- Cu2ZnSiTeS3 (space group Cm): DFT-r2SCAN electronic permittivity by r2SCAN 7.70
- trigonal Al₂Mg₂Se₅ (space group P-3m1, No. 164): r2SCAN+rVV10 binding energy of a hydrogen-like donor 38.4 meV, orbital radius of a hydrogen-like donor 20.2 Å, static permittivity that screens a point charge 9.3
- triclinic GeN₂SSi (space group P-1, No. 2): r2SCAN+rVV10 calculated band gap 1.89 eV
- tetragonal Cs₂HgS₂ (space group I4/mmm, No. 139): DFT-PBEsol lowest optical phonon at the zone centre (negative if imaginary) 19.86 cm⁻¹, mean lattice thermal conductivity at 300 K 1.138 W/(m K), lattice thermal conductivity across the c axis at 300 K 1.130 W/(m K), lattice thermal conductivity along the c axis at 300 K 1.156 W/(m K), mean lattice thermal conductivity at 300 K with a single isotope of each element 1.140 W/(m K)
- trigonal Br₆InPbY (space group P-31c, No. 163): r2SCAN+rVV10 mean Bader basin volume (Pb) 25.4 Å³, mean Bader basin volume (Y) 14.8 Å³, mean Bader basin volume (In) 31.7 Å³, mean Bader basin volume (Br) 41.6 Å³
- orthorhombic Ag₅BaIn (space group Pnma, No. 62), neutral Ag vacancy, 4c site (0.43, 0.25, 0.6), under Ag-rich conditions: DFT-r2SCAN unrelaxed formation energy 0.50 eV, change of net moment 0.0 μB
- La4YTe5 (space group I4/m): r2SCAN+rVV10 nearest neighbours (Y–Te) 3.08 Å, nearest neighbours (La–Te) 3.21 Å
- Sc₀.₇₅La₀.₂₅VO₄ (space group I4₁/amd, No. 141), random substitutional alloy: DFT-r2SCAN mixing energy 22.4 meV/atom, interaction parameter 0.716 eV per shared site, density 4.04 g/cm³, volume above Vegard's law 0.3 %
- Mg3ZrCu8 (space group P3m1), Co substituting for Cu (site 1 of 4), 1 in 24: PBEsol+DMFT largest lasting moment of a d shell in the paramagnet 0.746 μB, largest instantaneous moment of a d shell 1.476 μB
- Nb₂O₅(100) [C2/c] contacted by TiAl₃(112) [I4/mmm]: r2SCAN+rVV10 with HSE06 band edges (remark: this method failed a lab check: a barrier's change between two metals on one substrate) electron barrier 0.27 eV, hole barrier 3.84 eV
- orthorhombic CdCsSe₃Tb (space group Cmcm, No. 63): r2SCAN+rVV10 bulk over shear modulus 1.51, longitudinal sound speed 3.01 km/s, transverse sound speed 1.78 km/s, mean sound speed 1.98 km/s, Debye temperature 187 K, minimum lattice thermal conductivity 0.37 W/(m K)
- triclinic C₁₀H₂CuF₁₂O₄ (space group P-1, No. 2), P = 3 GPa: r2SCAN+D3(BJ) net moment 0.03 μB per atom
- triclinic Co₄FeNi₇ (space group P-1, No. 2): DFT-PBEsol mean spin polarisation of a current that phonons alone scatter 94 %, largest spin polarisation along any direction of a current that phonons alone scatter 96 %, size of the mean spin polarisation of a current that phonons alone scatter 94 %, phonon-limited resistivity at 300 K along the best direction 2.10 μΩ cm
- orthorhombic CaGaLaO₄ (space group Pnma, No. 62), at 600 kelvin: DFT-r2SCAN lattice thermal conductivity 3.4 W/(m K), isotopically pure lattice thermal conductivity 3.4 W/(m K), lattice thermal conductivity in 100 nm grains 2.5 W/(m K), lattice thermal diffusivity 1.3 mm²/s, isochoric heat capacity 2.52 MJ/(m³ K), heat capacity weighted anharmonic linewidth percent of frequency 3.5
- tetragonal ordered Ga₀.₅Al₀.₅Sb (space group P-4m2, No. 115), CB electrons: r2SCAN with spin–orbit coupling (remark: The undoped crystal's own electrons and holes change the coefficient by 10 μV/K or more up to 10¹⁸ per cm³ at 900 K, and the second set's often at heavier doping and lower temperature too. Those values hang on the gap, and on giving electrons and holes the same relaxation time. r2SCAN usually makes a gap too narrow. HSE06 gives these bands a gap of 0.86 eV) highest power factor over relaxation time (300 K) 7.5 ×10¹⁰ W/(m K² s), highest power factor over relaxation time (600 K) 29 ×10¹⁰ W/(m K² s), highest power factor over relaxation time (900 K) 62 ×10¹⁰ W/(m K² s)
- a-LaAlO (atomic ratio La:Al:O = 20:20:60), vanadium at the Al position: DFT-HSE06 (remark: this method missed its lab check; a learned potential made the glass) standard deviation over sites of the vertical level above valence band (charge +2 to +1) 0.47 eV, standard deviation over sites of the vertical level above valence band (charge +1 to +2) 0.33 eV, standard deviation over sites of the vertical level above valence band (charge +1 to 0) 0.36 eV, standard deviation over sites of the vertical level above valence band (charge 0 to +1) 0.35 eV, standard deviation over sites of the vertical level above valence band (charge -1 to 0) 0.30 eV
- trigonal Ag₂CoCu₃(10-10) surface (space group P-3m1, No. 164), 4.6 Å slab: PBEsol+DMFT calculated band gap 0.00 eV
- I-42d AgAlTe2(103) on P63/mmc WSe2(0001): r2SCAN+rVV10 work of separation 0.202 J/m², shortest distance across 2.88 Å, interface dipole 0.441 eV
- NaCuO2 (space group C2/m), at 300 K: DFT-r2SCAN median speed (heat carriers along the worst direction) 1.7 km/s, median lifetime (heat carriers along the worst direction) 7.2 ps
- monoclinic Ga₂La₅Sn₅ (space group C2/m, No. 12), Sn-119 Mossbauer data: DFT-r2SCAN mean isomer shift against CaSnO3 or SnO2 1.99 mm/s
- orthorhombic Ni₄Sc₃Si₄ (space group Immm, No. 71): DFT-r2SCAN density 5.16 g/cm³, energy above competing phases -1 meV/atom, cohesive energy 5.35 eV/atom, states at Fermi level 0.43 per eV per atom
- tetragonal N₁₁Si₆Y₃ (space group P4bm, No. 100): DFT-r2SCAN energy above hull 0.0 meV/atom, cohesive energy 6.19 eV/atom, density 4.12 g/cm³
- tetragonal AuKO (space group I4/mmm, No. 139): DFT-r2SCAN mean phonon frequency (K) 132 cm-1, mean phonon frequency (Au) 94 cm-1, mean phonon frequency (O) 415 cm-1
- rhombohedral AgScSe₂ (space group R-3m, No. 166): rVV10 volume 22.7 Å³ per atom
- orthorhombic perovskite CoO₃Y, H interstitial, in equilibrium with the host's decomposition products: r2SCAN with HSE06 band edges (remark: further charges may be stable) formation energy with Fermi level in mid gap 0.97 eV
- monoclinic Cl₄KMnRb (space group P2₁/m, No. 11): r2SCAN+U+rVV10 calculated band gap 4.56 eV
- tetragonal CoIrMn₂Si₂Ti₂ (space group P-4m2, No. 115): DFT-r2SCAN net moment 0.00 μB per atom
- Sr4LaFe4CrO15 (space group Cm): DFT-HSE06 calculated band gap 1.26 eV
- Pb(100) [Fm-3m]/Si₃Ge(112) [P-4m2] [diamond structure (110)], lattice match 2: r2SCAN+rVV10 shortest distance across 2.74 Å, interface dipole -1.16 eV
- Ba3InSe4Br (space group I4/mcm): r2SCAN+rVV10 rms displacement at 298 K (Ba, c) 0.133 Å, rms displacement at 298 K (Ba, perpendicular to c) 0.118 Å, rms displacement at 298 K (In, c) 0.088 Å, rms displacement at 298 K (In, perpendicular to c) 0.110 Å, rms displacement at 298 K (Se, c) 0.109 Å, rms displacement at 298 K (Se, perpendicular to c) 0.134 Å
- hexagonal Cu₄Ge₂Sc₃ (space group P-62m, No. 189): DFT-r2SCAN states at the Fermi level 0.47 per eV per atom
- orthorhombic AlMgZr₃ (space group Cmcm, No. 63): DFT-r2SCAN shear modulus 31.6 GPa, Young's modulus 84.3 GPa, Poisson ratio 0.33, density 5.03 g/cm³, hydrostatic bulk modulus 84.4 GPa, universal anisotropy index 7.2